At the r2SCAN+rVV10 shifted to the HSE06 gap level, Fr2TlAsCl6 in Fm-3m shows a refractive index at long wavelengths of 2.18, an electronic permittivity of 4.74, a refractive index at 589 nm of 2.51, an onset of direct absorption at 1 per μm of 1.93 eV, a calculated onset above band gap of 0.02 eV and an onset of direct absorption at 10 per μm of 2.72 eV. At the r2SCAN+U shifted to the HSE06 gap level, monoclinic cesium iron pyrophosphate (CsFeP₂O₇) in #14 shows a refractive index at long wavelengths of 1.70, an electronic permittivity of 2.90, a refractive index at 589 nm of 1.74, a birefringence at long wavelengths of 0.028, a birefringence at 589 nm of 0.033 and a Abbe number of 28. According to r2SCAN shifted to the HSE06 gap, orthorhombic PbMgF₄ in #36 has a refractive index at long wavelengths of 1.66, an electronic permittivity of 2.75, a refractive index at 589 nm of 1.68, a birefringence at long wavelengths of 0.027, a birefringence at 589 nm of 0.028 and a Abbe number of 46. According to r2SCAN shifted to the HSE06 gap, monoclinic Gd(SO₃)F in #11 has a refractive index at long wavelengths of 1.60, an electronic permittivity of 2.57, a refractive index at 589 nm of 1.61, a birefringence at long wavelengths of 0.130, a birefringence at 589 nm of 0.137 and a Abbe number of 67. At the r2SCAN+U+rVV10 shifted to the HSE06 gap level, monoclinic Na₂VCl₅ in #12 shows a refractive index at long wavelengths of 1.72, an electronic permittivity of 2.96, a refractive index at 589 nm of 1.76, a birefringence at long wavelengths of 0.096, a birefringence at 589 nm of 0.117 and a Abbe number of 22. According to r2SCAN+U shifted to the HSE06 gap, Mg2HfVO6 in P1 has a refractive index at long wavelengths of 2.03, an electronic permittivity of 4.12, a refractive index at 589 nm of 2.09, a birefringence at long wavelengths of 0.078, a birefringence at 589 nm of 0.081 and a Abbe number of 20. According to r2SCAN+rVV10 shifted to the HSE06 gap, monoclinic Tl₂Mg₃Cl₈ in #12 has a refractive index at long wavelengths of 1.78, an electronic permittivity of 3.17, a refractive index at 589 nm of 1.81, a birefringence at long wavelengths of 0.055, a birefringence at 589 nm of 0.060 and a Abbe number of 33. At the r2SCAN+rVV10 shifted to the HSE06 gap level, trigonal PbGd₂I₂ in #164 shows a refractive index at long wavelengths of 3.60, an electronic permittivity of 13.0, a refractive index at 589 nm of 2.21, a birefringence at long wavelengths of 0.944, a birefringence at 589 nm of 1.480 and an onset of direct absorption at 1 per μm of 0.79 eV. At the r2SCAN+rVV10 shifted to the HSE06 gap level, tetragonal RbKIn₂Te₄ in #97 shows a refractive index at long wavelengths of 2.60, an electronic permittivity of 6.75, a refractive index at 589 nm of 2.92, a birefringence at long wavelengths of 0.280, a birefringence at 589 nm of 0.356 and an onset of direct absorption at 1 per μm of 2.56 eV. At the r2SCAN shifted to the HSE06 gap level, trigonal HoErO₂S in #156 shows a refractive index at long wavelengths of 2.16, an electronic permittivity of 4.65, a refractive index at 589 nm of 2.21, a birefringence at long wavelengths of 0.001, a birefringence at 589 nm of 0.000 and a Abbe number of 31. At the r2SCAN shifted to the HSE06 gap level, Ba2H3Cl in P-3m1 shows a refractive index at long wavelengths of 1.94, an electronic permittivity of 3.77, a refractive index at 589 nm of 2.01, a birefringence at long wavelengths of 0.067, a birefringence at 589 nm of 0.086 and a Abbe number of 17. According to r2SCAN+rVV10 shifted to the HSE06 gap, C12H16BrNO3 in P-1 has a refractive index at long wavelengths of 1.68, an electronic permittivity of 2.82, a refractive index at 589 nm of 1.70, a birefringence at long wavelengths of 0.221, a birefringence at 589 nm of 0.245 and a Abbe number of 40. At the r2SCAN+U+rVV10 shifted to the HSE06 gap level, monoclinic RbFeBr₄ in #11 shows a refractive index at long wavelengths of 1.79, an electronic permittivity of 3.21, a refractive index at 589 nm of 1.88, a birefringence at long wavelengths of 0.025, a birefringence at 589 nm of 0.035 and a Abbe number of 9.1. According to r2SCAN shifted to the HSE06 gap, orthorhombic In₂WO₆ in #19 has a refractive index at long wavelengths of 2.17, an electronic permittivity of 4.72, a refractive index at 589 nm of 2.25, a birefringence at long wavelengths of 0.039, a birefringence at 589 nm of 0.037 and a Abbe number of 21. According to r2SCAN shifted to the HSE06 gap+SOC, rhombohedral Li₂AgBiF₆ in #146 has a refractive index at long wavelengths of 1.70, an electronic permittivity of 2.89, a refractive index at 589 nm of 1.73, a birefringence at long wavelengths of 0.027, a birefringence at 589 nm of 0.029 and a Abbe number of 40. At the r2SCAN+U shifted to the HSE06 gap level, orthorhombic K₂UI₅ in #62 shows a refractive index at long wavelengths of 1.98, an electronic permittivity of 3.91, a refractive index at 589 nm of 2.06, a birefringence at long wavelengths of 0.024, a birefringence at 589 nm of 0.036 and a Abbe number of 15. According to r2SCAN shifted to the HSE06 gap, tetragonal Eu₂DyNbO₆ in #87 has a refractive index at long wavelengths of 2.35, an electronic permittivity of 5.54, a refractive index at 589 nm of 2.88, a birefringence at long wavelengths of 0.078, a birefringence at 589 nm of 0.118 and an onset of direct absorption at 1 per μm of 1.83 eV. According to r2SCAN+rVV10 shifted to the HSE06 gap, Cd4Te3Se in P-43m has a refractive index at long wavelengths of 2.65, an electronic permittivity of 7.00, a refractive index at 589 nm of 2.89, an onset of direct absorption at 1 per μm of 1.47 eV, a calculated onset above band gap of 0.03 eV and an onset of direct absorption at 10 per μm of 2.84 eV. According to r2SCAN+rVV10 shifted to the HSE06 gap, trigonal NaScPuBr₆ in #163 has a refractive index at long wavelengths of 2.45, an electronic permittivity of 6.00, a refractive index at 589 nm of 1.64, a birefringence at long wavelengths of 1.056, a birefringence at 589 nm of 1.088 and an onset of direct absorption at 1 per μm of 0.96 eV. At the r2SCAN+U shifted to the HSE06 gap level, monoclinic TiMoF₆ in #12 shows a refractive index at long wavelengths of 1.51, an electronic permittivity of 2.29, a refractive index at 589 nm of 1.53, a birefringence at long wavelengths of 0.017, a birefringence at 589 nm of 0.020 and a Abbe number of 39. At the r2SCAN+rVV10 shifted to the HSE06 gap level, monoclinic potassium hexabromoplatinate(IV) (K₂PtBr₆) in #12 shows a refractive index at long wavelengths of 2.14, an electronic permittivity of 4.59, a refractive index at 589 nm of 2.35, a birefringence at long wavelengths of 0.012, a birefringence at 589 nm of 0.024 and an onset of direct absorption at 1 per μm of 2.52 eV. According to r2SCAN+rVV10 shifted to the HSE06 gap, orthorhombic Li₂YCl₅ in #63 has a refractive index at long wavelengths of 1.69, an electronic permittivity of 2.84, a refractive index at 589 nm of 1.71, a birefringence at long wavelengths of 0.043, a birefringence at 589 nm of 0.046 and a Abbe number of 41. At the r2SCAN shifted to the HSE06 gap level, monoclinic NaZnO in #12 shows a refractive index at long wavelengths of 2.00, an electronic permittivity of 3.99, a refractive index at 589 nm of 2.00, a birefringence at long wavelengths of 0.188, a birefringence at 589 nm of 0.453 and an onset of direct absorption at 1 per μm of 1.59 eV. At the r2SCAN+rVV10 shifted to the HSE06 gap level, monoclinic C₁₅H₁₈O₅S₂ in #9 shows a refractive index at long wavelengths of 1.69, an electronic permittivity of 2.85, a refractive index at 589 nm of 1.71, a birefringence at long wavelengths of 0.089, a birefringence at 589 nm of 0.102 and a Abbe number of 43.